crystal; symmetry; theory; remark; result
Ba2Rh2Zn; R-3m; HISS; -; volume of the unit cell (hexagonal axes, 15 atoms) 502.1 Å³
C6CaNaSiZn; P3m1; r²SCAN; -; "cell volume V 137.8 Å³; number of atoms in the cell 10"
Bi2Po2Te; Pnma; r²SCAN+rVV10; -; "unit cell volume 735.2 Å³; number of formula units Z 4; volume per atom 36.76 Å³"
As3Hg2I; C2/c; r²SCAN+D4; -; unit-cell volume (24 atoms) 646.8 Å³
Se3TeZn4; Pmn2_1; r²SCAN+rVV10; -; "cell volume V 380.6 Å³; number of formula units Z 2"
AuClTe2; P1; BEEF-vdW; -; "cell volume V 122.9 Å³; number of formula units Z 1"
trigonal Se; P3121; PBE+D3(BJ); doubtful: it relaxed to a cell whose proportions differ from the given one's by over 8%; unit cell volume (3 atoms) 73.16 Å³
CuCrAsCl; R3m; PET-OMat-S (machine-learned potential); -; "volume of the unit cell (hexagonal axes) 230.0 Å³; number of atoms in the cell 12"
C15H15Cl5Cu5N3S3; Cm; r²SCAN+rVV10; -; "unit cell volume 1103 Å³; number of atoms in the cell 92"
MoRh2Cu; I4/mmm; HSE03; -; volume of the conventional unit cell (Z = 2) 107.9 Å³
TlInN2; Cm; AM05; -; "conventional cell volume (16 atoms) 263.4 Å³; volume per atom 16.46 Å³"
HgMg3Se2Te2; Pmmm; MS2; -; "volume of the unit cell 191.8 Å³; number of formula units Z 1; volume per atom 23.98 Å³"